r²SCAN+U gives orthorhombic MnGaF5·2H2O [Imma, orthorhombic] a magnetic moment per formula unit of 0.00 μB. DFT-r2SCAN gives orthorhombic LaThAl3 [Cmcm, orthorhombic] (remark: the magnetic order is undecided) a magnetic moment per formula unit of 0.36 μB. DFT-r2SCAN gives hexagonal Sc3MnAl3Si2 [P-62m, hexagonal] a magnetic moment per formula unit of 0.00 μB. DFT-r2SCAN gives ThAgAu2 [Fm-3m] a magnetic moment per formula unit of 0.00 μB. DFT-r2SCAN gives orthorhombic ZnCrVO4 [Imma, orthorhombic] (remark: the magnetic order is undecided) a magnetic moment per formula unit of 1.00 μB. PBE+U predicts that tetragonal Eu4Rh3Ga16 [P4/mmm, tetragonal] has a magnetic moment per formula unit of 0.00 μB. vdW-DF predicts that CuAgGeO3 [Pmm2] has a magnetic moment per formula unit of 0.00 μB. HSE06+D3 predicts that trigonal SrI2 (strontium iodide) [P-3m1, trigonal] has a magnetic moment per formula unit of 0.00 μB. DFT-r2SCAN predicts that trigonal Ta2Re [P-3m1, trigonal] has a magnetic moment per formula unit of 0.00 μB. DFT-r2SCAN gives Li2Pt5Si3 [Cmc21] a magnetic moment per formula unit of 0.00 μB. mBEEF predicts that trigonal MoZnInF6 [P312, trigonal] has a magnetic moment per formula unit of 3.00 μB. mBEEF gives CoPdNi2In [P3m1] (remark: another spin order may be lower) a magnetic moment per formula unit of 2.78 μB. DFT-r2SCAN predicts that hexagonal Gd3AgGa5 [P-62m, hexagonal] has a magnetic moment per formula unit of 0.00 μB. DFT-r2SCAN gives Ti5Zn2Ga [I4/mmm] (remark: the magnetic order is undecided) a magnetic moment per formula unit of 2.31 μB. rev-vdW-DF2 gives orthorhombic VOCl (vanadium(III) oxychloride) [Pmmn, orthorhombic] (remark: other calculations of this phase find no net moment) a magnetic moment per formula unit of 2.00 μB. r²SCAN+rVV10+SOC gives CrSb3S8 [R-3m] a magnetic moment per formula unit of 1.92 μB.